Calculated properties

[r2SCAN] Ce4MgCo6Ge6 [Im-3m]: unit-cell volume = 592.3 Å³, number of formula units Z = 2
[MACE-MPA-0 (machine-learned potential)] potassium lutetium telluride KLuTe2 [R-3m]: unit-cell volume (hexagonal axes, Z = 3) = 419.3 Å³
[PBEsol] W2B [I4/mcm]: unit-cell volume = 145.6 Å³, number of atoms in the cell = 12
[PBE] ferroelectric LiTaO3 [R3c]: unit-cell volume (hexagonal axes) = 321.2 Å³, number of formula units Z = 6